First-principles data

Ca-Y compound CaY₅ [Cm, No. 8] | r2SCAN | number of electrons per f.u. not assigned to any atom: 0.23
yttrium palladium antimonide (Y₅Pd₂Sb) [I4/mcm, No. 140] | r2SCAN | number of electrons per f.u. not assigned to any atom: 0.26
cesium potassium oxide (CsK₂O) [P1̄, No. 2] | r2SCAN+rVV10 | number of electrons per f.u. not assigned to any atom: 0.33
Ba8SbP4 [F-43m] | r2SCAN+rVV10 | number of electrons per f.u. not assigned to any atom: 0.37
La₆CO₂N₂ [C2/m, No. 12] | r2SCAN | number of electrons per f.u. not assigned to any atom: 0.14